Formula & Symmetry & Theory & Result \\
\hline
Fe15Co intermetallic & No. 221 & r2SCAN & total spin moment 41.19 μB per formula unit \\
potassium niobium fluoride (KNbF6) & No. 132 & r2SCAN & magnetic moment 0.00 μB per formula unit \\
Ba2YAgO3Te & P-421m & SCAN & net magnetic moment per formula unit 0.00 μB \\
barium telluride (BaTe2) & No. 140 & r2SCAN+rVV10 & net moment per formula unit 0.00 μB \\